Computed values

Within DD-r2SCANH with spin-orbit coupling, monoclinic BaSrTi2O6 (Cm, No. 8) is found to have a bandgap difference (lowest direct − fundamental, DD-r2SCANH) of 0.26 eV.

Within hybrid DFT (HSE06), Zn(OH)F (P21) is found to have a calculated E_gap of 4.95 eV. In the lab, Zn(OH)F (Pna21) shows an optical gap of 3.25 eV (298 K, indirect transition assumed in Tauc analysis, UV-Vis Tauc plot).